formula; symmetry; method; compression modulus [GPa]
ZrTi4In3; P4/mmm; r²SCAN; 97
tetragonal ScTi4Pt5; P4/mmm; r²SCAN; 196
SeI2O6; C2/c; r2SCAN+rVV10; 35
Ni3CuPt2; C2/m; EAM (force field); 196
monoclinic Nd4Rh4Ge3; C2/c; r²SCAN; 107
hexagonal HfZrSbAs; P63mc; r²SCAN; 117
Hf3Fe3GaGe2; P-62m; r²SCAN; 142
orthorhombic La3Ni2Ge2; Immm; r²SCAN; 71
tetragonal Fe4Ir; I4/m; r²SCAN; 206
orthorhombic Pb3ZnSSe3; Amm2; PET-OMAD-S (machine-learned potential); 38
CuFe5O8; F-43m; r2SCAN+U+rVV10; 184
monoclinic BaGeO3; C2/c; r²SCAN; 73
rhombohedral Mg2Ir3Ga; R-3m; HSE06; 179
monoclinic KLiCdO2; C2/m; PBEsol; 53
tetragonal CaY3Si8; P-4m2; r²SCAN; 82
Zr2TaNb3N2; Imma; PET-OMat-S (machine-learned potential); 188
tetragonal Mg2CdZn2S5; I-4m2; PET-MAD-S 1.6+D3(BJ) (machine-learned potential); 68
monoclinic CaPbCu4O6; P21/m; SevenNet-l3i5 (machine-learned potential); 58
rhombohedral Ba2PdSe; R-3m; r²SCAN; 34
orthorhombic Ba3SiI2; Fddd; r²SCAN; 20
orthorhombic CoGa2Al6; Immm; r²SCAN; 90
cubic V6InSn; Pm-3; r²SCAN; 113
NaIO2F2; Cmcm; r²SCAN; 32
α-quartz-type GaAsO4; P3121; vdW-DF3-opt2, Reuss's bound, as under hydrostatic pressure; 36
tetragonal La2HfIr4Si3; P-4m2; r²SCAN; 167
tetragonal Nb2RhAu; P4/mmm; r²SCAN; 220
monoclinic SnGeS2; Pm; rVV10; 27
Ti3MoC3; Cmcm; PET-OMAD-S (machine-learned potential); 231
tetragonal La5Si2As; I4/mcm; r²SCAN; 55
Ti2ReZn; Fm-3m; r²SCAN; 180
trigonal PdSb2O6; P-31m; r²SCAN; 140
tetragonal Nd2InGe2; P4/mbm; r²SCAN; 68